Pt8In2Bi [P4/mmm] by DFT (r2SCAN) → average volume of platinum atoms by Bader partitioning 18.3 Å^3, average volume of indium atoms by Bader partitioning 12.7 Å^3, average volume of bismuth atoms by Bader partitioning 20.1 Å^3
BiPtSe [P213] by r2SCAN+rVV10 → formation enthalpy -0.39 eV per atom
Hf2NiGe2 [C2/m] by DFT (r2SCAN) → density of electronic states g(E) within roughly 0.2 eV on either side of the Fermi level 0.475 states/eV per atom
alpha-MgH2 [P42/mnm] by DFT (r2SCAN) → dimensionless Fröhlich coupling strength for electrons 1.24, conduction-band polaron binding energy 176 meV, polaronic electron mass 0.64 m_e, Fröhlich polaron coupling constant for holes 2.73, polaron binding energy Ep (holes) 400 meV, mean polar LO phonon energy 140 meV
HfNbPd [P4/nmm] by DFT (r2SCAN) → width of the hyperbolic frequency range 0.00 eV, average imaginary part of the interband relative permittivity (800–2500 nm) 42
BaGa7 [C2/m] by DFT (r2SCAN) → volume-normalised absorption cross-section of a small spherical particle in water over 400–700 nm 9.3 μm²/μm³, volume-normalised absorption cross-section of a small spherical particle in water over 700–1350 nm 2.6 μm²/μm³
MgZnS2 [Pmn21] by hybrid DFT (HSE06) → theoretical direct band gap 3.85 eV, density ρ 3.00 g/cm3, E_compound − E_competing phases 17 meV atom⁻¹
CaZn2Sb2 (0001) surface [P-3m1] by r2SCAN+rVV10 → E_vac − E_VBM 4.54 eV
Rb2LiVS4 [Fddd], neutral vacant Rb site, Rb-rich conditions by r2SCAN+rVV10 → formation enthalpy 4.33 eV
a-Zn0.54Ga0.46Ox by r2SCAN+rVV10 (remark: a learned potential made the glass; this method failed its lab check; its conductivities tend to be low) → thermal conductivity at 300 K from Allen-Feldman theory 0.772 W/mK, coefficient of thermal diffusivity at 300 K 0.295 mm²/s
DyCdGa [P63mc] by DFT (r2SCAN) → density ρ 8.61 g/cm3, E_compound − E_competing phases 21 meV atom⁻¹, density of states at the Fermi level 0.13 per eV per atom
AmSF [P4/nmm] by DFT (r2SCAN) → theoretical energy gap 0.00 eV
Rh3Bi14 [Fddd] by r2SCAN+rVV10 → density ρ 11.2 g/cm3
La2Zn7Al [P-4m2] by DFT (r2SCAN) → ρ × λ (worst axis) 19.9 ×10⁻¹⁶ Ω m²
NiP2Se6 [C2] by r2SCAN+rVV10 → average volume of nickel atoms by Bader partitioning 10.9 Å^3, average volume of phosphorus atoms by Bader partitioning 14.8 Å^3, average volume of selenium atoms by Bader partitioning 28.4 Å^3
Mg6IrPd5 [Cmmm] by DFT (r2SCAN) → volume 15.4 Å³/atom
ScPtCu2 [Pmmn] by DFT (r2SCAN) → bulk modulus K 143 GPa
Hf2SSe3, neutral Se vacancy (site 2 of 3) in a sheet, 36-atom cell by HSE12 (remark: doubtful: the k-mesh, or the interpolation on it, may be too coarse) → theoretical largest gap near EF 1.607 eV
a-Hf0.48La0.23Al0.22Ta0.07Ox by r2SCAN+rVV10 (remark: a learned potential made the glass) → density ρ 7.401 g/cm3, elastic modulus 115.811 GPa, average coordination number of the cations 6.047, average bond distance 2.152 Å, ΔE_form -3.600 eV per atom
Ag2HgSnTe2S2 [Fmm2], holes by HSE06+SOC → Seebeck coefficient (1e+18 cm⁻³ doping, 300 K) 490 uV/K, Seebeck coefficient (1e+19 cm⁻³ doping, 300 K) 305 uV/K, Seebeck coefficient (1e+20 cm⁻³ doping, 300 K) 171 uV/K, Seebeck coefficient (1e+21 cm⁻³ doping, 300 K) 52 uV/K
hcp Fe [P63/mmc], parallel spins by WC → density of electronic states g(E) within roughly 0.4 eV on either side of the Fermi level 1.243 states/eV per atom, largest atomic spin magnetic moment 0.001 μ_B; vs experiment: Fe (γ (fcc), Fm-3m): ordered moment 0.7 μB (for Fe, approximate, metastable γ-Fe at low temperature)
L11 PdAg by DFT (r2SCAN) → area-weighted mean surface energy from the Wulff construction 1.297 J/m2, flatness of the Wulff construction 1, elongation of the Wulff shape 1.04, Wulff shape sphericity Ψ 0.93, formation energy ΔEf for a 5 nm crystallite 0.090 eV per atom
BaMgAlGe2 [I-4m2] by DFT (r2SCAN) → electric field gradient Vzz at Ge -12.4 ×10²¹ V/m², η of the EFG at Ge 0.79, magnitude of e²qQ/h at the Ge site 58.9 MHz, maximum germanium nuclear quadrupole resonance (NQR) frequency 9.31 MHz
Be2Cd2STe3 [Pmm2] by DFT (r2SCAN) → lowest q = 0 optical phonon frequency ν_opt (minus sign if imaginary) 28.31 cm^-1, orientation-averaged phonon thermal conductivity at 300 K 2.765 W/mK, Tr(κL)/3 at 300 K with zero isotopic mass variance 2.817 W/mK
Zn2Sn2Sb3P (3 1 -1) surface [C2] by DFT (r2SCAN) → E_surf 0.51 J/m2
CH4N2Se [P4/nmm], under 2 GPa by GLLB-SC → CBM effective mass 0.94 m_e
a-Ti0.8Be0.2O1.8/4H-SiC heterojunction by r2SCAN with hybrid band edges (remark: a learned potential made the glass) → hole tunneling barrier 1.98 eV
La2YAg [P4mm] by DFT (r2SCAN) → formation enthalpy -0.15 eV per atom
BaAuAl2Si [I4mm] by DFT (r2SCAN) → ħω_p 3.89 eV, rms electron group velocity at EF 6.64 ×10⁵ m/s, resistivity–mean free path product (ρλ) 22.8 ×10⁻¹⁶ Ω m², minimum plasma frequency 2.36 eV, maximum plasma energy ħω_p 4.46 eV, ρλ product along the best axis 17.8 ×10⁻¹⁶ Ω m²
scheelite-type CaMoO4 [I41/a], ion: Li, by: interstitial, directions: 1 by r2SCAN (on a learned potential's structures, which DFT didn't relax again where its forces were small, with any size correction from that potential's own relaxations) → migration energy Em of Li_i along the easiest route 1.73 eV
Cu2ZnGeTe4 [I-4], uniaxial strain ∥ [001]: +0.5% by DFT (PBEsol) → volume 26.7 Å³/atom
RbNaTa2O6 [P4/mmm] by r2SCAN shifted to the HSE06 gap → direct absorption onset at α = 1 μm⁻¹ 4.28 eV, theoretical E_onset − Eg 0.68 eV, direct absorption onset at α = 10 μm⁻¹ 4.45 eV, α_direct at λ = 589 nm 0.00 per μm, ideal solar cell efficiency for a 0.5 μm thick absorber with direct absorption only 0.0 %